Computed values

| formula | space group | theory | G-modulus [GPa] | modulus of elasticity in tension [GPa] |
|---|---|---|---|---|
| MgMnTe$_2$ | P$\bar{4}$m2 | r²SCAN+rVV10 | 12 | 34 |